Within r²SCAN, NaTiGe(PO₄)₃ in R3̄ is found to have a convex hull distance ΔE_hull of 2 meV/atom, a crystal binding energy relative to isolated atoms of 5.49 eV atom⁻¹ and a crystal density of 3.30 g/cm3.
Yb2Te4O11 in C2/c was studied in r²SCAN, where its convex hull distance ΔE_hull equals 0.0 meV/atom, its crystal binding energy relative to isolated atoms equals 4.46 eV atom⁻¹, its crystal density equals 7.09 g/cm3 and its heat of formation with spin-orbit effects included equals -1.847 eV atom⁻¹.
Sr2InGaSe5 in Cmc21 was studied in r²SCAN+rVV10, where its convex hull distance ΔE_hull equals 19 meV/atom, its crystal binding energy relative to isolated atoms equals 4.02 eV atom⁻¹ and its crystal density equals 5.32 g/cm3.
InF3 in Cmcm was studied in r²SCAN, where its convex hull distance ΔE_hull equals 12 meV/atom, its crystal binding energy relative to isolated atoms equals 4.05 eV atom⁻¹ and its crystal density equals 3.98 g/cm3. When InF3 (R-3c) is measured, the cohesive energy is 4.31 eV per atom (heats of formation). When InF3 (hexagonal, R-3c) is measured, the density is 4.39 g/cm³ (298 K).
K2Ag2NiCl6 in C2/m was studied in r²SCAN+U+rVV10, where its convex hull distance ΔE_hull equals 76 meV/atom and its crystal density equals 3.05 g/cm3.
Li2HfO3 in C2/c was studied in r²SCAN, where its convex hull distance ΔE_hull equals 0.0 meV/atom, its crystal binding energy relative to isolated atoms equals 6.01 eV atom⁻¹, its crystal density equals 6.70 g/cm3 and its heat of formation with spin-orbit effects included equals -3.005 eV atom⁻¹. Experimentally, Li2HfO3 (C2/c) has a formation enthalpy of -1774 kJ/mol (monoclinic, 298 K). Experimentally, Li2HfO3 (Cc) has a density of 6.54 g/cm³ (directly measured, not X-ray density).
Within r²SCAN+rVV10, C3HAg2N3O3 in C2/c is found to have a convex hull distance ΔE_hull of 67 meV/atom, a crystal binding energy relative to isolated atoms of 5.09 eV atom⁻¹ and a crystal density of 4.36 g/cm3.
Na₂Li₂IrO₄ in C2/m was studied in r²SCAN, where its convex hull distance ΔE_hull equals 30 meV/atom, its crystal binding energy relative to isolated atoms equals 4.21 eV atom⁻¹, its crystal density equals 5.23 g/cm3, its heat of formation with spin-orbit effects included equals -1.576 eV atom⁻¹ and its cohesive energy with SOC equals 4.14 eV atom⁻¹.
Within r²SCAN, BaSr₄Pd in C2/c is found to have a convex hull distance ΔE_hull of 11 meV/atom, a crystal binding energy relative to isolated atoms of 2.46 eV atom⁻¹ and a crystal density of 3.32 g/cm3.
AgPdSbSe₃ in P2₁2₁2₁ was studied in r²SCAN+rVV10, where its convex hull distance ΔE_hull equals 22 meV/atom, its crystal binding energy relative to isolated atoms equals 3.36 eV atom⁻¹, its crystal density equals 6.71 g/cm3 and its heat of formation with spin-orbit effects included equals -0.265 eV atom⁻¹.
K2Ag2PuSe4 in C2/m was studied in r²SCAN+rVV10, where its convex hull distance ΔE_hull equals 0.0 meV/atom, its crystal binding energy relative to isolated atoms equals 3.68 eV atom⁻¹, its crystal density equals 5.99 g/cm3 and its heat of formation with spin-orbit effects included equals -1.164 eV atom⁻¹.
CsGd(CO3)2 in P-1 was studied in r²SCAN, where its convex hull distance ΔE_hull equals 0.0 meV/atom, its crystal binding energy relative to isolated atoms equals 5.99 eV atom⁻¹ and its crystal density equals 4.77 g/cm3.